First-principles data

| formula | symmetry | method | unit cell volume (Z = 1) [Å³] |
|---|---|---|---|
| Au3TlTiS4 | P-43m, cubic | DFT (r2SCAN) | 224.0 |